Simulation summary

| Compound | Symmetry | Theory | Result |
|---|---|---|---|
| orthorhombic MnCoPtNi | Pmm2, orthorhombic | PET-OMat-S (machine-learned potential) | cell volume (Z = 1) 50.72 Å³; volume per atom 12.68 Å³ |
| rutile OsO2 | - | PW91 | conventional cell volume (6 atoms) 66.02 Å³; volume per atom 11.00 Å³ |
| θ-TaN | - | GGA-PBE | cell volume (2 atoms) 21.84 Å³; volume per atom 10.92 Å³ |
| monoclinic Mg2HgTe3 | Cc, monoclinic | r2SCAN+rVV10 | conventional cell volume (24 atoms) 811.2 Å³ |
| orthorhombic PbTiO3 | Amm2, orthorhombic | SevenNet-0 (machine-learned potential) | cell volume V (10 atoms) 130.2 Å³ |
| Cd2ZnS2Se | P3m1 | PET-OMAD-S (machine-learned potential) | cell volume V (Z = 1) 143.5 Å³ |
| monoclinic KInS | P2_1/m, monoclinic | r²SCAN | unit-cell volume (6 atoms) 182.9 Å³; volume per atom 30.49 Å³ |
| cubic LaAcRu4 | F-43m, cubic | r²SCAN | volume of the conventional unit cell 472.3 Å³; number of formula units Z 4; volume per atom 19.68 Å³ |
| cubic IrFeCoSi | F-43m, cubic | DFT-LDA | unit cell volume (16 atoms) 186.5 Å³; volume per atom 11.66 Å³ |
| Li3Ti3Cl14 | P1 | r2SCAN+rVV10 | conventional cell volume (20 atoms) 475.4 Å³ |
| Cu4LiI5 | R-3m | PET-OMat-S (machine-learned potential) | unit cell volume (hexagonal axes) 717.8 Å³; number of atoms in the cell 30 |
| orthorhombic ZrNbVN3 | Imm2, orthorhombic | GGA-PBEsol | volume of the conventional unit cell (Z = 2) 124.2 Å³ |
| trigonal CdMg2ZnS4 | P3m1, trigonal | AM05 | cell volume 182.7 Å³; number of atoms in the cell 8; volume per atom 22.84 Å³ |
| monoclinic Lu10PN | P2/m, monoclinic | GGA-PBEsol | cell volume V (Z = 1) 295.5 Å³ |
| rhombohedral Sc2C | R-3m, rhombohedral | r2SCAN+rVV10 | cell volume (hexagonal axes, Z = 3) 158.2 Å³ |
| hexagonal Rb2Pt3Tl4Pb | P6/mmm, hexagonal | r²SCAN | conventional cell volume 390.9 Å³; number of atoms in the cell 10 |
| Tb3H5Se2 | P63/mmc | r²SCAN | unit cell volume 278.2 Å³; number of formula units Z 2; volume per atom 13.91 Å³ |
| orthorhombic C6H4CuNO2 | Fdd2, orthorhombic | r2SCAN+rVV10 | unit cell volume (Z = 16) 2321 Å³ |
| triclinic MgZnI3Br | P1, triclinic | rVV10 | cell volume 224.2 Å³; number of atoms in the cell 6 |
| Ba12Ga3AlTe2O24 | Amm2 | r2SCAN+rVV10 | cell volume V 1299 Å³; number of atoms in the cell 84; volume per atom 15.47 Å³ |
| orthorhombic BaZn2O3 | Immm, orthorhombic | GGA-PBEsol | volume of the conventional unit cell (12 atoms) 157.9 Å³ |
| triclinic C22H24S2 | P-1, triclinic | r2SCAN+rVV10 | volume of the unit cell (Z = 1) 433.5 Å³; volume per atom 9.030 Å³ |
| AgLiIn2Se4 | I-4 | SOGGA | unit-cell volume 420.0 Å³; number of formula units Z 2; volume per atom 26.25 Å³ |
| trigonal Li2BaMg(PO4)2 | P-3, trigonal | HSE | unit cell volume (14 atoms) 156.1 Å³ |